Simulation summary

[PET-OMat-S (machine-learned potential)] Ba2Ni4Sn3Bi in P-4m2: volume of the conventional unit cell = 230.1 Å³, number of formula units Z = 1
[PET-MAD-S 1.6 (machine-learned potential)] Cs2PdF3Br in Amm2: volume of the conventional unit cell = 361.3 Å³, number of formula units Z = 2
[DFT (r2SCAN)] Zr4C3 in C2/m: volume of the conventional unit cell = 208.6 Å³, number of atoms in the cell = 14, volume per atom = 14.90 Å³
[N12] LaPt3Ga4 in P4/mmm: volume of the conventional unit cell = 148.8 Å³, number of formula units Z = 1, volume per atom = 18.60 Å³
[PBE+D3(BJ)] CdCl2 in R-3m: volume of the conventional unit cell (hexagonal axes) = 225.1 Å³, number of atoms in the cell = 9
[PET-OMAD-S (machine-learned potential)] PbHgSSe in P2/m: volume of the conventional unit cell = 193.7 Å³, number of atoms in the cell = 8
[WC] rock-salt YN in Fm-3m: volume of the conventional unit cell (Z = 4) = 114.9 Å³, volume per atom = 14.37 Å³
[DFT (PBEsol)] Na2WOCl5 in I4mm: volume of the conventional unit cell (Z = 2) = 446.6 Å³
[DFT (r2SCAN)] AcSbSiO6 in P312: volume of the conventional unit cell = 119.0 Å³, number of atoms in the cell = 9
[CHGNet 0.3.0 (machine-learned potential)] LaTaN2F2 in Cmc21: volume of the conventional unit cell = 365.1 Å³, number of formula units Z = 4
[PET-MAD-S 1.6 (machine-learned potential)] Mg3As2 in C2/m: volume of the conventional unit cell (10 atoms) = 211.5 Å³
[DFT (LDA)] ZrTaSi2 in Pmmm: volume of the conventional unit cell (Z = 1) = 64.77 Å³
[DFT (r2SCAN)] Tb4Co2C3 in P2/m: volume of the conventional unit cell (18 atoms) = 321.7 Å³
[PET-OMat-S (machine-learned potential)] BiTiO3 in R3m: volume of the conventional unit cell (hexagonal axes, Z = 3) = 194.4 Å³
[DFT (r2SCAN)] Ca3PbSn2 in Cmcm: volume of the conventional unit cell (Z = 4) = 739.2 Å³
[DFT (r2SCAN)] Pa2Ir2Sn in P4/mbm: volume of the conventional unit cell = 213.6 Å³, number of formula units Z = 2, volume per atom = 21.36 Å³